CsNiInF₆ [Imma, #74] was studied in r2SCAN+U, where its cell volume V (36 atoms) equals 610.6 Å³ and its volume per atom equals 16.96 Å³.

Within SevenNet-0 (machine-learned potential), Zr₂Zn₃Si [Pmm2, #25] is found to have a unit-cell volume of 103.7 Å³, a number of atoms in the cell of 6 and a volume per atom of 17.29 Å³.

Within r2SCAN+rVV10+SOC, Mo₆SnGe [P4/mmm, #123] is found to have a unit-cell volume of 126.5 Å³, a number of formula units Z of 1 and a volume per atom of 15.82 Å³.

Ag₂ZnSnSe₂Te₂ [C2, #5] was studied in r2SCAN meta-GGA, where its unit cell volume (Z = 2) equals 465.7 Å³ and its volume per atom equals 29.11 Å³.

YAl2Ga2N5 [R3m] was studied in SevenNet-l3i5 (machine-learned potential), where its unit cell volume (hexagonal axes, Z = 3) equals 374.9 Å³.

ScCr3As3 [C2/m] was studied in r2SCAN+rVV10, where its conventional cell volume (28 atoms) equals 500.9 Å³.

Within r2SCAN meta-GGA, NaC₆ [Pmmm, #47] is found to have a unit cell volume (Z = 2) of 149.1 Å³ and a volume per atom of 10.65 Å³.

RuAg [R-3m] was studied in AM05, where its cell volume (hexagonal axes, Z = 3) equals 88.43 Å³ and its volume per atom equals 14.74 Å³.